Calculated properties

r²SCAN+D3(BJ)-ATM+SOC gives VRh2Ag (Ama2) a mean density of states in a window of roughly ±0.2 eV centred on EF of 0.589 states/eV per atom.

r²SCAN+rVV10 gives NaOH·H2O (Pbca) a single-crystal elastic constant C44 of 7.8 GPa, a single-crystal elastic constant C55 of 25.2 GPa and a single-crystal elastic constant C66 of 8.1 GPa.